Calculated properties

ScZrNiCu [F-43m] was studied in r²SCAN, where its cell volume (16 atoms) equals 264.3 Å³.
LaYCu2Hf4N8 [Amm2, orthorhombic] was studied in HSE, where its cell volume equals 394.3 Å³, its number of formula units Z equals 2 and its volume per atom equals 12.32 Å³.
TiCu2Ag6 [Immm, orthorhombic] was studied in PET-OMat-S (machine-learned potential), where its volume of the conventional unit cell (Z = 2) equals 296.1 Å³ and its volume per atom equals 16.45 Å³.
Within GGA-PBEsol, SrPdNiZn [R3m, rhombohedral] is found to have a cell volume (hexagonal axes) of 242.1 Å³ and a number of formula units Z of 3.
Within PET-OMat-S (machine-learned potential), In2NSb [R3m] is found to have a volume of the conventional unit cell (hexagonal axes) of 560.8 Å³, a number of formula units Z of 6 and a volume per atom of 23.37 Å³.
Within MACE-MPA-0 (machine-learned potential), TaVNi2Al2 [P-4m2] is found to have a unit cell volume of 92.30 Å³ and a number of atoms in the cell of 6.
Within GGA-PBEsol, Ba2SiGeO6 [P21, monoclinic] is found to have a unit cell volume of 325.4 Å³ and a number of formula units Z of 2.
Al2B [R-3m, rhombohedral] was studied in r²SCAN, where its unit cell volume (hexagonal axes) equals 226.3 Å³, its number of formula units Z equals 6 and its volume per atom equals 12.57 Å³.
Within GGA-PBEsol, perovskite PrScO3 is found to have a cell volume of 258.6 Å³ and a number of formula units Z of 4.
Cu4Zn5 [I4/mmm, tetragonal] was studied in AM05, where its unit cell volume (18 atoms) equals 220.7 Å³.
Within r²SCAN+U, ZnFe2O4 [P3m1] is found to have a cell volume V of 451.5 Å³ and a number of atoms in the cell of 42.
Sr8Sb4OH2 [I4/mmm, tetragonal] was studied in MACE-MPA-0 (machine-learned potential), where its unit cell volume equals 871.4 Å³ and its number of formula units Z equals 2.
SrRhPtGe2 [P4/nmm] was studied in r²SCAN, where its volume of the conventional unit cell equals 191.6 Å³ and its number of formula units Z equals 2.
Within r²SCAN+rVV10, HfHO [P4/nmm, tetragonal] is found to have a unit cell volume of 60.24 Å³, a number of formula units Z of 2 and a volume per atom of 10.04 Å³.
Within r²SCAN, BaSrPd2Rh4In8 [P2/m] is found to have a unit cell volume of 358.0 Å³, a number of atoms in the cell of 16 and a volume per atom of 22.38 Å³.
Ti4Co2LiIn4 [P2/m, monoclinic] was studied in GGA-PBEsol, where its cell volume equals 188.4 Å³ and its number of formula units Z equals 1.
Within r²SCAN, Mg2Zn3 [R-3m, rhombohedral] is found to have a volume of the conventional unit cell (hexagonal axes) of 261.9 Å³ and a number of formula units Z of 3.
Within r²SCAN, BaVF6 [R-3m] is found to have a cell volume (hexagonal axes, Z = 3) of 337.3 Å³.
Within PET-OMat-S (machine-learned potential), Sn2Te [P63/mmc, hexagonal] is found to have a conventional cell volume of 186.5 Å³ and a number of formula units Z of 2.
Within r²SCAN, Ba3(BO3)2 [R-3c, rhombohedral] is found to have a cell volume (hexagonal axes) of 1060 Å³ and a number of atoms in the cell of 66.
LaRhH6 [R-3m, rhombohedral] was studied in GGA-PBEsol, where its cell volume (hexagonal axes) equals 211.7 Å³ and its number of formula units Z equals 3.
TiAg [Pmma, orthorhombic] was studied in EAM (force field), where its cell volume V equals 70.96 Å³ and its number of formula units Z equals 2.
LiSb5S8 [P-1, triclinic] was studied in r²SCAN+rVV10, where its unit cell volume equals 676.5 Å³ and its number of atoms in the cell equals 28.
TaNb3As4P4 [P1] was studied in GGA-PBEsol, where its volume of the conventional unit cell equals 200.9 Å³, its number of formula units Z equals 1 and its volume per atom equals 16.74 Å³.
GeAsSe [Cmc21, orthorhombic] was studied in r²SCAN+D4, where its unit cell volume equals 664.1 Å³ and its number of formula units Z equals 8.
Within r²SCAN+rVV10, Bi4Se5S [C2/m, monoclinic] is found to have a cell volume V of 1184 Å³ and a number of formula units Z of 4.
Y2BeSi3 [P6/mmm, hexagonal] was studied in r²SCAN, where its unit cell volume (12 atoms) equals 215.8 Å³.
Within r²SCAN+U, Mg2HfTiO6 [R-3] is found to have a conventional cell volume (hexagonal axes) of 651.6 Å³ and a number of formula units Z of 6.
Within rev-vdW-DF2, Pb7GeO8 [Cm, monoclinic] is found to have a unit cell volume (Z = 2) of 594.2 Å³.
Sm2SeO6 [P21/c, monoclinic] was studied in r²SCAN, where its volume of the unit cell (Z = 2) equals 230.2 Å³ and its volume per atom equals 12.79 Å³.
Within r²SCAN+rVV10, K3LuF6 [Ia-3, cubic] is found to have a unit cell volume (Z = 8) of 1532 Å³.
Within GGA-PBEsol, Au2CuSn3 [R-3c, rhombohedral] is found to have a volume of the unit cell (hexagonal axes) of 764.4 Å³ and a number of atoms in the cell of 36.